Simulation summary

Q: What does DFT-PBEsol give for MnNaSb (space group P4/nmm) (uniaxial strain ∥ [100]: -0.5%)?
A: The highest Γ-point phonon frequency of the simulation cell is 203.6 cm^-1, the max. atomic spin moment ms is 3.889 Bohr magnetons, the E(ε) − E(0) is 0.098 meV per atom and the tension-positive uniaxial stress is -0.253 GPa.
In experiments on unstrained MnNaSb (PbFCl type, P4/nmm), the ordered moment is 4.08 μB (for Mn, extrapolated to 0 K).

Task: estimate the DFT-PBEsol result for MnO (space group Cmc21).
Answer: highest Γ-point phonon frequency of the simulation cell 495.6 cm^-1 and max. atomic spin moment ms 3.713 Bohr magnetons
When MnO (phase not stated) is measured, the ordered moment is 4.58 μB (for Mn, type-II antiferromagnetic phase).

Task: estimate the PET-OMat-S (machine-learned potential) result for Zn3Rh6Nb2Hf (space group Immm).
Answer: highest Γ-point phonon frequency of the simulation cell 216.0 cm^-1

Q: What does MACE-MPA-0 (machine-learned potential) give for IrMn2O4 (space group Imma) (Imma site ordering, fraction of unlike pairs = 62%) (remark: not the ground state; doubtful: it relaxed to a cell whose proportions differ from the given one's by over 8%)?
A: The highest Γ-point phonon frequency of the simulation cell is 541.8 cm^-1 and the energy relative to the Cmmm ordering is 235.3 meV per atom.

Task: estimate the EAM (force field) result for NiCu4 (space group I4/m).
Answer: highest Γ-point phonon frequency of the simulation cell 286.6 cm^-1

Q: What does DFT (LDA) give for Sn3Te2I2 (space group C2/m)?
A: The highest Γ-point phonon frequency of the simulation cell is 139.1 cm^-1.

Q: What does DFT-HSE06 give for SnCdLi2Te4 (space group I-4)?
A: The highest Γ-point phonon frequency of the simulation cell is 313.1 cm^-1.

Task: estimate the PET-OMat-S (machine-learned potential) result for Cu3Ta (space group P4/mmm) (remark: doubtful).
Answer: highest Γ-point phonon frequency of the simulation cell 151.3 cm^-1

Task: estimate the r2SCAN+rVV10 result for nickel gallium sulfide (NiGa2S4) (space group C2/m) (uniaxial strain ∥ [010]: -1.5%).
Answer: highest Γ-point phonon frequency of the simulation cell 456.8 cm^-1, max. atomic spin moment ms 1.406 Bohr magnetons, E(ε) − E(0) 1.715 meV per atom and tension-positive uniaxial stress -1.907 GPa

Task: estimate the DFT-PBEsol result for Ir3Mo (space group Pm-3m).
Answer: highest Γ-point phonon frequency of the simulation cell 195.6 cm^-1, νH 0.238, longitudinal wave speed cL in a polycrystal 5.915 km s⁻¹, isotropic aggregate VS 3.466 km s⁻¹ and Debye temperature derived from elastic moduli 471.8 K